DFT results

Formula  Symmetry  Theory  Computed excitation energy of the lowest bright exciton (using the G0W0 quasiparticle gap) [eV]
RbF·H2O  Pnma  the Bethe-Salpeter equation (on r2SCAN's bands, from G0W0's gap)  8.27